DFT results

Formula	Space group	Functional	Effective valence band density of states (300 K) [per cm³]	ΔE to next VB (same spin) [eV]	Energy offset to the valence-band maximum of the other spin channel [eV]
triclinic Na2InVCl6	No. 1	r²SCAN+U+rVV10	1.3e+20	0.58	0.13
C32H30CoN2O10	P-1	r²SCAN+rVV10	4e+20	0.02	0.54
CsNiFeF6	Imma	r²SCAN+U	1.6e+20	0.27	0.09